DFT results

Task: estimate the r2SCAN shifted to the HSE06 gap + SOC result for AuNpO5 in No. 12.
Answer: computed absorption threshold measured from the band-gap energy 0.56 eV, direct absorption onset at α = 10 μm⁻¹ 2.27 eV, α_dir(589 nm) 3.7 per μm and ideal solar cell efficiency η (thickness L = 0.5 μm, direct absorption) 14.8 %

Task: estimate the r2SCAN+rVV10 result for C8H10N4NiO6S2 in No. 2.
Answer: elastic constant C45 -4.4 GPa, elastic constant C46 2.7 GPa and elastic constant C56 2.9 GPa

Q: What does r2SCAN give for MgRuGa in Pmmm (+0.8% biaxial strain in the (100) plane)?
A: The V/N is 18.2 Å^3/atom.

Task: estimate the r2SCAN result for BaMg2Au2Ga2 in No. 166.
Answer: ħω_p 4.69 eV, RMS Fermi velocity 5.80 ×10⁵ m/s, ρ·λ 14.9 ×10⁻¹⁶ Ω m², ωp,min 2.31 eV, largest intraband plasma frequency 5.51 eV and ρλ product along the best axis 11.3 ×10⁻¹⁶ Ω m²

Q: What does HSE06 give for lanthanum at the calcium position adjacent to yttrium at the calcium position in alpha-CaF2 (remark: shallow levels aren't counted)?
A: The maximum stable defect charge q is 2 e.

Task: estimate the r2SCAN + SOC result for MgMnF5 in No. 14.
Answer: orbital moment μL of Mn for spins parallel to [−0.06 0 1] -0.025 Bohr magnetons

Q: What does r2SCAN give for CuMg(SeO4)2 in No. 14?
A: The magnetization M is 0.00 μB/atom.

Q: What does r2SCAN give for Sr2AlRhO6 in No. 225?
A: The reflectance dip wavelength is 490 nm and the reflectance at the local minimum of the reflection spectrum is 8 %.

Task: estimate the r2SCAN result for La3Rh2PtSn3 in No. 189.
Answer: principal EFG component Vzz at the La site -8.50 ×10²¹ V/m², η of the EFG at La 0.91, size of the La NMR quadrupolar coupling CQ 42.3 MHz, highest NQR transition frequency for La 8.26 MHz, principal EFG component Vzz at the Rh site 18.6 ×10²¹ V/m² and η of the EFG at Rh 0.00

Q: What does r2SCAN give for ZrCu5 in P6/mmm?
A: The formation energy is -0.06 eV atom⁻¹.

Task: estimate the r2SCAN shifted to the HSE06 gap result for Ir2Cd3H12 in No. 1.
Answer: refractive index for 589 nm light polarised at an angle of 50° to the b-axis 2.26, index of refraction at 589 nm for light polarized 36° from the c-axis 2.29 and RI at 589 nm (vibration direction 18° from a) 2.32

Task: estimate the r2SCAN result for VCr4Ir5 in P4/mmm.
Answer: V-projected spin moment magnitude from a calculation with spin-orbit coupling 0.22 Bohr magnetons and Cr-projected spin moment magnitude from a calculation with spin-orbit coupling 2.62 Bohr magnetons

Task: estimate the r2SCAN+rVV10 with HSE06 band edges result for indium at the cadmium position in stannite Cu2CdSiTe4 in No. 121.
Answer: zero-phonon transition energy for hole capture by the q = 0 defect 1.14 eV, reorganisation energy λ for hole capture by a centre of charge 0 0.22 eV, mean phonon energy ħω for hole capture at q = 0 20 meV, HR factor S, lower limit (h⁺ capture, charge state 0) 11.0, crossing-point barrier for nonradiative multiphonon hole capture by the center in charge state 0 0.95 eV and peak emission energy Eem for hole capture at charge 0 (if radiative) 0.92 eV

Q: What does r2SCAN give for HfRuPtZn in No. 216?
A: The dimensionless electron–phonon coupling (EPC) strength λ is 0.05, the relative contribution of the three lowest phonon branches to λ is 49 %, the Tc is 0.00 K, the Tc (anisotropic) is 0.00 K, the electronic heat capacity coefficient renormalised by electron-phonon coupling is 0.81 mJ/(K² mol of formula units) and the density of states at the Fermi level for both spins is 0.08 per eV per atom.

Task: estimate the r2SCAN result for Ce2SiS5 in No. 14.
Answer: electron effective mass at 14° from the c axis 40 m₀

Q: What does AM05 give for tantalum at the bismuth position in Bi2O2Te in No. 139 (1 out of 10) (remark: doubtful: it includes the strain energy of another functional's geometry)?
A: The ΔE_sub is -1.04 eV.

Task: estimate the r2SCAN result for Pr2Te4O11 in No. 15 (300 K).
Answer: median mean free path of heat-carrying phonons 27 nm, median vg (heat carriers) 2.3 km/s and median lifetime of heat-carrying phonons 11 ps

Task: estimate the r2SCAN result for SrLaAgIn in No. 216 (remark: metallic, and in good metals electrons carry most of the heat).
Answer: electron thermal conductivity ke at 300 K (WF law) 15 W/m·K, bulk-to-shear modulus ratio 2.50, longitudinal sound velocity vL 3.25 km/s, transverse elastic wave velocity vt 1.66 km/s, vm 1.86 km/s, Debye temperature θD 177 K and glass limit of κ_lat 0.37 W/m·K

Task: estimate the r2SCAN result for Ba4PtF in No. 63.
Answer: elastic constant C44 13.5 GPa, elastic constant C55 8.0 GPa and elastic constant C66 5.0 GPa

Task: estimate the r2SCAN result for Li3Ga3N4 in No. 160.
Answer: computed direct band gap 1.20 eV and computed Eg^SOC 1.20 eV

Q: What does r2SCAN+rVV10 give for C4H7NO6P2S2 in P-1?
A: The E above hull is 165 meV/atom, the atomisation energy per atom is 4.59 eV atom⁻¹ and the crystallographic density Dx is 2.09 g/cm³.

Q: What does HSE06 give for the (11-20) surface of Ga3Al2P4Sb in R3m (5.9 Å film)?
A: The surface electron affinity χ is 4.77 eV.

Q: What does HSE06 give for Be on Al's site in alpha-Al2O3 in R-3c (remark: shallow levels aren't counted)?
A: The maximum stable defect charge q is 2 e and the lower limit of the stable charge-state range is -1 e.

Task: estimate the r2SCAN result for TaRuRhGa in No. 119.
Answer: ρλ figure of merit along the worst transport axis 126 ×10⁻¹⁶ Ω m²